First-principles data

Calculations on BaRh2B2N [I4/mmm] with r²SCAN yield a D(EF) of 0.20 per eV per atom.
Calculations on YNiSn [P-62m] with r²SCAN yield a D(EF) of 0.36 per eV per atom.